Computed values

Calculations on tetragonal Ni7AsP2 (I4/mmm) with DFT-r2SCAN yield a ΔEf of -0.38 eV per atom. Calculations on a vanadium monovacancy (v(V)) in dreyerite (VBiO4) with DFT-HSE06 yield an E(3+/2+) - E_VBM of 0.41 eV and an E_CBM - E(3+/2+) of 3.33 eV. With DFT-PBEsol, we obtain for cubic ZnCu6O8 (Fm-3m) (uniaxially strained by -0.5% along [111]) a density of states within about 0.4 eV of the Fermi energy of 0.473 states/eV per atom, an E(ε) − E(0) of 0.090 meV atom⁻¹ and a uniaxial stress (tension positive) of -0.439 GPa. With Eliashberg theory (on r2SCAN's linear response, with PBEsol's spin-orbit correction), we obtain for trigonal Pb2In (P-3m1) (spin-orbit: if heavy) a clean-limit coherence length (r2SCAN, with any SOC correction) of 38 nm, a superconducting gap variation across the Fermi surface (r2SCAN, SOC-corrected where applicable) of 16 % and a λ⟨ω²⟩ (r2SCAN, with any SOC correction) of 56 meV². With r2SCAN+rVV10, we obtain for trigonal TbBaNaCl6 (P-31c) (remark: 4f levels left out) a ΔE_hull of 59 meV atom⁻¹ and a crystal density of 3.22 g/cm^3. Calculations on an arsenic-on-antimony antisite defect (As(Sb)) in monoclinic SnZnSbAs (Cc) (Δμ at the growth limit of lowest defect ΔHf) with r2SCAN+rVV10 with HSE06 band edges yield a formation energy at the VBM for charge state 0 of 0.03 eV. Calculations on Cd2PtBr8 (C2/m) with r2SCAN+rVV10 yield a ΔE_hull of 65 meV atom⁻¹, a cohesive energy Ec of 2.53 eV per atom, a crystal density of 5.28 g/cm^3 and a formation enthalpy with spin-orbit coupling of -0.647 eV per atom. Calculations on orthorhombic PbNa2TeSe (Cmcm) with r2SCAN shifted to the HSE06 gap with spin–orbit coupling yield a theoretical E_onset − Eg of 0.57 eV, a photon energy hν at the 10 per micron onset of direct absorption of 1.75 eV, a 589 nm absorption coefficient due to k-conserving transitions of 31 per μm and a theoretical maximum power conversion efficiency of a 0.5 μm thick solar cell from direct absorption of 7.6 %. Calculations on n-type conduction in trigonal Be2MgP2 (P-3m1) with HSE06 with spin–orbit coupling yield a (S²σ/τ)_max at T = 300 K of 4.8 ×10¹⁰ W/(m K² s), a (S²σ/τ)_max at T = 600 K of 13 ×10¹⁰ W/(m K² s) and a (S²σ/τ)_max at T = 900 K of 27 ×10¹⁰ W/(m K² s). Calculations on orthorhombic AlZnNi3Ge5 (Immm) with DFT-PBEsol yield a theoretical VBM–CBM gap of 0.00 eV. Calculations on tetragonal Bi4Ni4ZrHf2 (I-42m) with DFT-r2SCAN yield an elastic stiffness constant C11 of 195 GPa, an elastic stiffness constant C12 of 64.9 GPa, an elastic stiffness constant C13 of 63.1 GPa, an elastic stiffness constant C33 of 188 GPa, an elastic stiffness constant C44 of 55.0 GPa and an elastic stiffness constant C66 of 59.2 GPa. Calculations on monoclinic Bi2La5O12 (C2/m) with DFT-r2SCAN yield a principal component of the electric field gradient at the bismuth site of -21.1 ×10²¹ V/m², an EFG asymmetry parameter η at the Bi site of 0.71, a magnitude of CQ(Bi) of 215 MHz and a highest Bi NQR frequency of 34.3 MHz. Calculations on monoclinic Mo4W2Ta2Ti (C2/m) with DFT-r2SCAN yield a ratio of absorption cross-section to particle volume for a small sphere suspended in water at wavelengths of 400 to 700 nm of 11 μm²/μm³ and a ratio of absorption cross-section to particle volume for a small sphere suspended in water at wavelengths of 700 to 1350 nm of 4.0 μm²/μm³. Calculations on a sulfur substitutional on chlorine (S(Cl)) in triclinic C21H14BrClN2 (P-1) with r2SCAN+rVV10 with HSE06 band edges (remark: Its formation energy is below zero at every Fermi level, so either the crystal takes up this defect in bulk, or a competing phase that would limit it isn't listed) yield a number of unpaired electrons per defect of charge 0 of 1 and a number of unpaired electrons per defect of charge -1 of 0.00. With r2SCAN+rVV10, we obtain for monoclinic RhSbBr6 (C2) an effective electron mass at 8° to the [101] direction of 0.78 m_0, an effective mass of electrons along the crystallographic b axis of 3.0 m_0 and an effective electron mass at 7° to the [10−1] direction of 5.3 m_0. Calculations on monoclinic PaCr2Li2O7 (Cm) with r2SCAN+U shifted to the HSE06 gap yield a theoretical E_onset − Eg of 0.16 eV, a photon energy hν at the 10 per micron onset of direct absorption of 2.36 eV, a 589 nm absorption coefficient due to k-conserving transitions of 0.16 per μm and a theoretical maximum power conversion efficiency of a 0.5 μm thick solar cell from direct absorption of 14.8 %. Calculations on the TiS2 (0001) [P-3m1]/AlInP2 (100) [P-4m2] [zincblende (110)] interface with r2SCAN+rVV10 yield an ideal work of separation (W_sep) of 0.32 J/m², a smallest cross-interface atomic separation of 2.14 angstrom and an interfacial dipole of 1.22 eV. Calculations on the rhombohedral Al4Pt2Ti(10-11) surface (R-3m) (10.9 Å thin film) with DFT-PBEsol yield a work function of 4.56 eV. With DFT-r2SCAN, we obtain for monoclinic MgP4O11 (P21/c) a static k value of 4.8. Calculations on CsKAgAs (Ama2) with DFT-HSE06 yield a bulk modulus B0 of 18 GPa. With DFT-r2SCAN, we obtain for Sr2RhZn3 (Pmm2) a Bader partial charge averaged over Sr sites of 1.35 e, a Bader partial charge averaged over Rh sites of -1.28 e and a Bader partial charge averaged over Zn sites of -0.47 e. Calculations on Cs3LaI6 (P42/m) with r2SCAN+rVV10 yield a cv at 298 K of 0.190 J/g·K. With r2SCAN+rVV10, we obtain for orthorhombic AgSeH (Aem2) a ΔE_hull of 41 meV atom⁻¹, a cohesive energy Ec of 2.77 eV per atom and a crystal density of 5.20 g/cm^3. With DFT-r2SCAN, we obtain for FeRuRhSi (F-43m) an imaginary part of the interband dielectric function at 0.5 eV of 8.8, an imaginary part of the interband dielectric function at 0.75 eV of 11, an imaginary part of the interband dielectric function at 1 eV of 15, an imaginary part of the interband dielectric function at 1.25 eV of 14, an imaginary part of the interband dielectric function at 1.5 eV of 17 and an imaginary part of the interband dielectric function at 2 eV of 24. Calculations on non-crystalline Si-Sr-Al-O (cation ratio Si:Sr:Al = 52:35:13) with r2SCAN+rVV10 (remark: a learned potential made the glass) yield a Cahill-Pohl lower limit to the thermal conductivity at 300 K of 0.87 W/m-K, a high-temperature amorphous limit of thermal conductivity (Cahill–Pohl) of 0.97 W/m-K, a longitudinal sound speed cL of 4.98 km/s and a transverse sound velocity of 2.74 km/s. Calculations on monoclinic Pt6Ni2Ge (C2/m) with DFT-r2SCAN yield a magnetization of 0.24 T and a P(EF) of -30 %. With r2SCAN with HSE06 band edges, we obtain for a nitrogen substitutional on selenium (N(Se)) in tetragonal La4Si2O7Se3 (I41/amd) (4b lattice site, (x, y, z) = (0, 0.25, 0.38), growth limit where this defect forms most easily) (remark: further charges may be stable) a formation energy with the Fermi level at midgap of 2.82 eV. With HISS+SOC, we obtain for orthorhombic AlIn3P2Sb2 (Pmm2) a volume of 28.1 A^3/atom. With DFT-r2SCAN, we obtain for orthorhombic GaZn2 (Pnma) a ⟨ε2^inter⟩ (800–2500 nm) of 26. With r2SCAN+rVV10, we obtain for rhombohedral Ca2TlNaI6 (R3) a ΔE_hull of 46 meV atom⁻¹, a cohesive energy Ec of 3.17 eV per atom, a crystal density of 4.36 g/cm^3 and a formation enthalpy with spin-orbit coupling of -1.474 eV per atom. Calculations on hexagonal VNb3S6 (P6322) with DFT-r2SCAN (remark: the magnetic order is undecided) yield a maximum local magnetic moment of 1.80 μB, a magnetization of 0.00 T, a modulus of the electron spin polarization P(EF) of 0.00 % and an energy advantage of parallel spin alignment over the best alternative arrangement of -3 meV per magnetic atom. Calculations on TlTmTe2 (R-3m) (at 300 K) with r2SCAN+rVV10 yield a lattice thermal conductivity (κl) along [100] of 1.4 W/m-K, a b-direction phonon thermal conductivity kph of 1.4 W/m-K and a c-axis phonon thermal conductivity kph of 1.2 W/m-K.